First-principles data

According to r²SCAN, orthorhombic Ca2GaSi3 (Imm2) has a width of the energy range where the principal components of Re ε differ in sign of 0.00 eV and a mean ε2 over 800–2500 nm (interband only, no Drude term) of 25. According to r2SCAN+rVV10, monoclinic Y3Se4 (C2/m) has a width of the energy range where the principal components of Re ε differ in sign of 0.08 eV and a mean ε2 over 800–2500 nm (interband only, no Drude term) of 2.5. According to r²SCAN, tetragonal ScMg4Pt5 (P4/mmm) has a width of the energy range where the principal components of Re ε differ in sign of 0.00 eV and a mean ε2 over 800–2500 nm (interband only, no Drude term) of 31. According to r²SCAN, monoclinic La3Pd4Si2 (C2/m) has a width of the energy range where the principal components of Re ε differ in sign of 0.00 eV and a mean ε2 over 800–2500 nm (interband only, no Drude term) of 36. At the r²SCAN level, monoclinic Sr2Ni2In3 (C2/m) shows a width of the energy range where the principal components of Re ε differ in sign of 0.00 eV and a mean ε2 over 800–2500 nm (interband only, no Drude term) of 31. According to r²SCAN, tetragonal Sr2NiPd3Ge4 (P-4m2) has a width of the energy range where the principal components of Re ε differ in sign of 0.00 eV and a mean ε2 over 800–2500 nm (interband only, no Drude term) of 36. At the r²SCAN level, CaIrGaSn (C2/m) shows a width of the energy range where the principal components of Re ε differ in sign of 0.00 eV and a mean ε2 over 800–2500 nm (interband only, no Drude term) of 25. According to r²SCAN, tetragonal Sc2MgNb (P4/mmm) has a width of the energy range where the principal components of Re ε differ in sign of 0.00 eV and a mean ε2 over 800–2500 nm (interband only, no Drude term) of 37. At the r²SCAN level, tetragonal MgPdPtZn (I-4m2) shows a width of the energy range where the principal components of Re ε differ in sign of 0.00 eV and a mean ε2 over 800–2500 nm (interband only, no Drude term) of 24. According to r²SCAN, orthorhombic Y6RuAg5 (Cmmm) has a width of the energy range where the principal components of Re ε differ in sign of 0.00 eV and a mean ε2 over 800–2500 nm (interband only, no Drude term) of 22. At the r²SCAN level, tetragonal Ba2Pd3GaSn4 (P-4m2) shows a width of the energy range where the principal components of Re ε differ in sign of 0.00 eV and a mean ε2 over 800–2500 nm (interband only, no Drude term) of 36. At the r²SCAN level, tetragonal La2Zn3Ga5 (P-4m2) shows a width of the energy range where the principal components of Re ε differ in sign of 0.00 eV and a mean ε2 over 800–2500 nm (interband only, no Drude term) of 47.